First-principles data

Sr2Pt3O8 (space group #166), (20-25) surface, Sr-terminated, with 4 O beneath by r2SCAN => bulk CBM minus lowest unoccupied surface-state energy 1.01 eV, average surface stress (fxx + fyy)/2 (positive in tension) 0.7 N/m
manganese(III) fluoride (MnF3) (space group #15), (100) surface, terminated by a half-occupied layer of F, with F and Mn beneath by r²SCAN+U => bulk CBM minus lowest unoccupied surface-state energy 0.15 eV, average surface stress (fxx + fyy)/2 (positive in tension) 0.7 N/m
FeIn3Ti2O10 (space group #4), (100) surface, O-terminated, with O and 2 O beneath by r²SCAN+U => bulk CBM minus lowest unoccupied surface-state energy 0.13 eV, average surface stress (fxx + fyy)/2 (positive in tension) 2.8 N/m
ordered Cs0.75Na0.25Pb (space group #63), (010) surface, Cs-terminated, with 2 Pb beneath by r2SCAN => bulk CBM minus lowest unoccupied surface-state energy 0.38 eV, average surface stress (fxx + fyy)/2 (positive in tension) -0.3 N/m
lanthanum copper oxysulfide (LaCuOS) (space group #129), (100) surface, LaCuOS-terminated, with LaCuOS beneath by r2SCAN => bulk CBM minus lowest unoccupied surface-state energy 0.24 eV, average surface stress (fxx + fyy)/2 (positive in tension) -0.2 N/m